Simulation summary

Compound & Symmetry & Method & Remark & Result \\
\hline
Mg3 Sr4 Zn2 & C2/m, No. 12 & r2SCAN meta-GGA & - & unit cell volume 600.7 Å³; number of atoms in the cell 18 \\
Sc2MnAgC & P4/mmm & BLYP & - & volume of the unit cell (5 atoms) 83.71 Å³ \\
ZrAgCu & I4mm & BEEF-vdW & - & volume of the conventional unit cell 106.7 Å³; number of atoms in the cell 6 \\
Al1 Cu1 Pt1 Ru1 & P42/mmc, No. 131 & HISS & doubtful & volume of the conventional unit cell (8 atoms) 106.4 Å³ \\
As1 Ca1 P1 Pd2 & I4mm, No. 107 & r²SCAN+D3(BJ) & - & unit cell volume 174.0 Å³; number of formula units Z 2 \\
Mg3 N1 P1 & P63/mmc, No. 194 & r²SCAN+rVV10 & - & cell volume 165.0 Å³; number of atoms in the cell 10 \\
palmierite-type Sr3V2O8 & - & r2SCAN meta-GGA & - & unit cell volume (hexagonal axes) 551.3 Å³; number of formula units Z 3 \\
Sn1 Te4 V1 & P-6m2, No. 187 & r²SCAN+rVV10 & - & unit cell volume (Z = 1) 173.1 Å³ \\
Ba1 O17 Si5 Y4 & P21/m, No. 11 & r2SCAN meta-GGA & - & unit-cell volume (54 atoms) 723.1 Å³ \\
Cs15Ca16VI16Br32 & Cm & r²SCAN0 & - & unit cell volume 6286 Å³; number of atoms in the cell 160; volume per atom 39.29 Å³ \\
Ag1 Li3 O6 Sn2 & P21, No. 4 & SevenNet-0 (machine-learned potential) & - & unit cell volume 339.1 Å³; number of formula units Z 2; volume per atom 14.13 Å³ \\
Ca1 O4 S1 & I-4, No. 82 & r2SCAN meta-GGA & - & unit cell volume (12 atoms) 294.0 Å³; volume per atom 24.50 Å³ \\
Cu6 Ga1 Si1 & Pmm2, No. 25 & PET-OMAD-S (machine-learned potential) & - & conventional cell volume 94.03 Å³; number of atoms in the cell 8 \\
α-Cd3As2 & I41/acd, No. 142 & DFT-LDA & - & unit cell volume 3886 Å³; number of atoms in the cell 160 \\
Hg3 S4 Zn1 & Amm2, No. 38 & PET-MAD-S 1.6 (machine-learned potential) & - & unit cell volume 389.4 Å³; number of formula units Z 2 \\
BaIrAs2 & Cmcm & DFT (PBEsol) & - & cell volume (Z = 4) 354.7 Å³; volume per atom 22.17 Å³ \\